First-principles data

AsOF in P21/c; r2SCAN+rVV10; magnitude of e²qQ/h at the O site 7.33 MHz; position of the highest-frequency peak in the oxygen NQR spectrum 2.09 MHz; V$_{zz}$(F) 15.6 ×10²¹ V/m²; asymmetry parameter η of the F EFG tensor 0.14
Zr4AsP2 in Cmcm; r2SCAN meta-GGA; bare intraband plasma frequency ħω_p 2.72 eV; smallest principal Drude plasma energy ħω_p 2.34 eV; first (lowest) plasmon energy 18.34 eV; localized surface plasmon resonance quality factor −ε$_{1}$/ε$_{2}$ at 633 nm 0.05; total solar absorptance of an opaque surface 45 %; visible transmittance T$_{vis}$ at a film thickness of 10 nm 30 %
Rb$_{2}$Se$_{3}$(110)/germanium(111); r2SCAN+rVV10 with HSE06 band edges; valence band discontinuity ΔE$_{v}$ (positive if higher in Rb$_{2}$Se$_{3}$) -1.25 eV; conduction band discontinuity ΔE$_{c}$ (positive if higher in Rb$_{2}$Se$_{3}$) -0.379 eV
Li$_{3}$PS$_{4}$ in Pmn2$_{1}$, No. 31; r2SCAN meta-GGA; mean on-site interatomic force constant (IFC) for Li 45 N/m; mean on-site interatomic force constant (IFC) for P 379 N/m; mean on-site interatomic force constant (IFC) for S 148 N/m
wurtzite GaN in P63mc, Si on Ga's site next to a vacancy of N; HSE06 hybrid DFT (remark: Si_Ga–v_N(+4) may not be converged); complex binding energy (> 0 is attractive) for Fermi level at the valence band maximum -1.47 eV
BaAg$_{2}$SnSe$_{2}$S$_{2}$ in C2, No. 5; r2SCAN+rVV10 and r2SCAN; C$_{44}$ 18.8 GPa; C$_{55}$ 20.6 GPa; C$_{66}$ 15.9 GPa; C$_{15}$ -9.8 GPa; C$_{25}$ -7.9 GPa; C$_{35}$ -11.0 GPa
La$_{3}$CrTi$_{3}$O$_{12}$ in P1, No. 1; HSE06 hybrid DFT; theoretical direct band gap 3.32 eV
In3Ga3Sn in R-3; r2SCAN meta-GGA; indium 5s occupation number per atom 1.2; occupied In 5s band center relative to the Fermi level -4.87 eV; indium 5p occupation number per atom 1.7; occupied In 5p band center relative to the Fermi level -3.73 eV; gallium 4s occupation number per atom 1.3; occupied Ga 4s band center relative to the Fermi level -5.45 eV